| Crystal | Space group | Functional | Mean nearest-neighbour (NN) separation for selenium [angstrom] | Mean nearest-neighbour (NN) separation for tellurium [angstrom] |
|---|---|---|---|---|
| Sn2SiTeSe2S | Cm | HSE06 hybrid DFT | 2.248 | 2.548 |